At the r²SCAN level, LiOs2Be7Si2 (space group P3m1) shows a conventional cell volume (Z = 1) of 114.0 Å³ and a volume per atom of 9.500 Å³. According to r2SCAN+rVV10, CaPdBr₆ (space group R3̄) has a volume of the unit cell (hexagonal axes, Z = 3) of 674.6 Å³. According to r²SCAN, HfZr2Ti2N5 (space group Immm) has a unit-cell volume of 220.7 Å³ and a number of atoms in the cell of 20. At the r²SCAN level, ordered W₀.₅Mo₀.₅S₃ (space group Amm2) shows a volume of the conventional unit cell of 503.8 Å³ and a number of atoms in the cell of 16. According to GGA-PBEsol, NaIn2I3 (space group Immm) has a unit cell volume of 450.5 Å³, a number of atoms in the cell of 12 and a volume per atom of 37.54 Å³. According to r²SCAN, NaEuHf₂O₆ (space group Cmmm) has a cell volume V (Z = 2) of 261.6 Å³ and a volume per atom of 13.08 Å³. At the GGA-PBE level, wurtzite AlSb (space group P63mc) shows a cell volume (Z = 2) of 121.6 Å³ and a volume per atom of 30.41 Å³. At the GGA-PBEsol level, CaGa₂Te₄ (space group Cccm) shows a conventional cell volume of 846.4 Å³ and a number of atoms in the cell of 28. According to r²SCAN, CrGeO₄ (space group I4₁md) has a unit-cell volume of 224.6 Å³ and a number of atoms in the cell of 24. At the r²SCAN level, TiW₅Re₄ (space group R3̄m) shows a cell volume (hexagonal axes) of 461.4 Å³ and a number of atoms in the cell of 30. According to HSE, YNi₄Ga (space group Cmmm) has a unit-cell volume (12 atoms) of 166.2 Å³ and a volume per atom of 13.85 Å³. At the GGA-PBEsol level, MnFe2Al (space group I4/mmm) shows a unit cell volume (Z = 2) of 87.60 Å³. At the HSEsol level, Cs₂TiS₃ (space group Cmcm) shows a unit cell volume (Z = 4) of 722.6 Å³. At the r2SCAN+rVV10 level, Ta6CN2 (space group P-31m) shows a cell volume (Z = 1) of 120.1 Å³. According to r²SCAN, Na₂CuAs (space group Cmcm) has a unit cell volume of 331.0 Å³ and a number of formula units Z of 4. At the SevenNet-0 (machine-learned potential) level, Sr₂CuBiO₆ (space group Fm3̄m) shows a unit cell volume of 548.5 Å³ and a number of formula units Z of 4. According to r²SCAN, RhZr₂Te₆ (space group R3̄m) has a unit-cell volume (hexagonal axes) of 820.5 Å³ and a number of atoms in the cell of 27. According to r²SCAN, K₄AgCl₅ (space group I4) has a unit cell volume of 580.3 Å³, a number of atoms in the cell of 20 and a volume per atom of 29.01 Å³. According to GFN1-xTB (tight binding), In₄GaP₅ (space group R3m) has a cell volume (hexagonal axes) of 767.5 Å³, a number of formula units Z of 3 and a volume per atom of 25.58 Å³. At the r2SCAN+rVV10 level, C8H10K4O13 (space group C2) shows a volume of the conventional unit cell of 753.9 Å³, a number of atoms in the cell of 70 and a volume per atom of 10.77 Å³. At the r²SCAN level, Hg2ZnSe3 (space group Imm2) (remark: doubtful: two programs disagree under PBEsol) shows a unit cell volume of 324.5 Å³, a number of formula units Z of 2 and a volume per atom of 27.04 Å³. At the SevenNet-l3i5 (machine-learned potential) level, MgZnO₂ (space group Cmmm) shows a cell volume of 206.1 Å³, a number of formula units Z of 4 and a volume per atom of 12.88 Å³. At the PBE+U level, Eu₄Cu₃In₈Ga₈ (space group P4/mmm) shows a volume of the unit cell of 519.6 Å³ and a number of atoms in the cell of 23. According to GGA-PBEsol, Ni₃CuAl₆ (space group P3m1) has a unit cell volume (Z = 1) of 137.3 Å³.